Calculated properties

| formula | space group | functional | remark | total magnetic moment per formula unit [μB] |
|---|---|---|---|---|
| CaFe2Si2N | I4/mmm | r2SCAN | another spin order may be lower | 3.27 |
| Cs2Mo6Te3Se3 | P-6, no. 174 | r2SCAN+rVV10 | - | 0.00 |
| intermetallic Hf4Nb2Mn7 | R-3m, no. 166 | r2SCAN | - | 2.79 |
| CaMgSi2As4 | I-4 | r2SCAN | - | 0.00 |